DFT results

Task: estimate the r²SCAN result for Hf$_2$TiGe$_2$ in P4/mbm.
Answer: cell volume 179.0 Å³ and number of formula units Z 2

Q: What does r²SCAN give for Ti$_2$TaPt$_5$ in Ibam?
A: The cell volume V is 503.0 Å³, the number of formula units Z is 4 and the volume per atom is 15.72 Å³.

Task: estimate the LDA result for Ta$_2$V$_4$N$_3$ in C2/m.
Answer: unit-cell volume 198.4 Å³ and number of atoms in the cell 18

Task: estimate the GFN1-xTB (tight binding) result for In3P2As in I-4m2.
Answer: unit-cell volume 324.5 Å³, number of atoms in the cell 12 and volume per atom 27.04 Å³

Q: What does MACE-MPA-0+D3(BJ) (machine-learned potential) give for γ-Li3AsO4 in Pnma?
A: The cell volume V is 348.0 Å³ and the number of formula units Z is 4.

Q: What does MACE-MPA-0 (machine-learned potential) give for Mg$_5$In in R32?
A: The cell volume V (hexagonal axes, 18 atoms) is 412.9 Å³.

Task: estimate the r²SCAN result for Fe$_2$As$_2$O$_7$ in C2/m (remark: doubtful: it relaxed to a cell whose proportions differ from the given one's by over 8%).
Answer: unit-cell volume 266.2 Å³ and number of atoms in the cell 22

Q: What does r2SCAN+rVV10 give for Ag$_6$Mo$_{10}$O$_{33}$ in P-1?
A: The conventional cell volume is 636.0 Å³ and the number of atoms in the cell is 49.

Task: estimate the r2SCAN+rVV10 result for Pd$_2$SeS in I4/mmm.
Answer: unit cell volume 295.7 Å³ and number of formula units Z 4

Q: What does r2SCAN+rVV10 give for GeMo$_2$O$_7$ in Cmmm?
A: The unit cell volume (Z = 2) is 248.0 Å³.

Task: estimate the r2SCAN+rVV10 result for Sb$_2$Te$_3$ (antimony tritelluride) in P2$_1$/m.
Answer: cell volume 344.6 Å³ and number of atoms in the cell 10

Task: estimate the HSE06 result for Ti16Ge8O47Se in P1.
Answer: cell volume 1421 Å³, number of formula units Z 1 and volume per atom 19.73 Å³

Task: estimate the PET-MAD-S 1.6 (machine-learned potential) result for MoAl in Cmmm (remark: doubtful: it relaxed to a cell whose proportions differ from the given one's by over 8%).
Answer: unit cell volume 60.44 Å³ and number of atoms in the cell 4

Task: estimate the r²SCAN result for CeNiP$_2$ in I-4m2.
Answer: unit-cell volume (Z = 2) 136.9 Å³

Task: estimate the PBEsol result for hexagonal Mg2Ni in P6222.
Answer: volume of the unit cell (18 atoms) 299.2 Å³

Task: estimate the LDA result for In$_3$GaO$_6$ in R3.
Answer: conventional cell volume (hexagonal axes) 352.0 Å³ and number of formula units Z 3

Q: What does LDA give for GeBi$_2$In$_2$Te$_7$ in P-3m1?
A: The unit cell volume is 364.5 Å³, the number of formula units Z is 1 and the volume per atom is 30.37 Å³.

Q: What does r2SCAN+D4 give for Ge$_6$S$_7$ in Cmcm?
A: The unit cell volume is 1281 Å³ and the number of atoms in the cell is 52.

Task: estimate the MACE-MPA-0 (machine-learned potential) result for Mn$_3$Fe$_3$Sn$_2$ in P-6m2.
Answer: unit cell volume (8 atoms) 115.0 Å³

Task: estimate the GFN1-xTB (tight binding) result for 4H-SiC in P63mc.
Answer: cell volume (Z = 4) 90.36 Å³

Task: estimate the r²SCAN result for In6NP4As in R3.
Answer: unit cell volume (hexagonal axes, 36 atoms) 866.8 Å³

Q: What does r²SCAN give for RbMgBi in P4/nmm?
A: The unit cell volume is 216.0 Å³ and the number of formula units Z is 2.

Q: What does rVV10 give for TiPtS$_3$Se in P3m1?
A: The cell volume V is 121.3 Å³ and the number of atoms in the cell is 6.

Task: estimate the revPBE+D3 result for sulvanite Cu$_3$VS$_4$ in P-43m.
Answer: cell volume V (Z = 1) 144.6 Å³ and volume per atom 18.07 Å³